Calculated properties

LaAu2GaAl4 (space group P4/nmm) by r2SCAN -> E above hull 0.0 meV per atom, atomisation energy per atom 4.17 eV per atom, Fermi-level density of states 0.24 per eV per atom, γ_band 4.48 mJ/(mol K²), crystal density 7.52 g/cm3, energy of formation including the spin-orbit interaction -0.697 eV per atom
LiTi2N3 (space group Immm) by r²SCAN, quasi-harmonic to first order, at constant pressure, with the electrons' part, if any -> CP (r²SCAN, T = 300 K) 112.2 J/(mol K)
Pt3AuB (space group P-62m), element: Pt by PBEsol, harmonic, at constant volume -> constant-volume heat capacity at 298 K (PBEsol, harmonic approximation) 113.0 J/(mol K)
ScHfN2 (space group P4/mmm), element: Hf by r²SCAN, harmonic -> ratio of the frequencies just above and just below the lowest phonon gap in r2SCAN (1 for a gapless spectrum) 1.18, r2SCAN ZPE 67.1 meV per atom, r²SCAN-calculated S_vib at 298 K 71.2 J/(mol K), Hf phonon band center from r2SCAN 148 1/cm, mean force constant of Hf (r2SCAN) 258 N/m, r2SCAN rms vibrational amplitude of Hf per Cartesian direction at 0 K 0.0263 Å